Simulation summary

Compound  Symmetry  System  Functional  Remark  Result
Ge2Bi2S5  -  sheet, on the lattice of Ge2Bi2Se5  r2SCAN  -  harmonic mean of the directional hole effective masses 0.944 m_0
ordered Mg0.5Hg0.25Zn0.25Se  I-42m  -  LDA  -  harmonic mean of the directional hole effective masses 0.269 m_0; modulus of rigidity (Hill average) 15.00 GPa; isotropic Young's modulus in the Voigt–Reuss–Hill (VRH) scheme 41.51 GPa; C11 76.45 GPa; C12 58.29 GPa
C6H4BrNO3  P2_1/c  at 3 GPa  optB88-vdW  doubtful  harmonic mean of the directional hole effective masses 1.098 m_0
Al2ScN3  I-4m2  -  PBEsol  doubtful  harmonic mean of the directional hole effective masses 1.764 m_0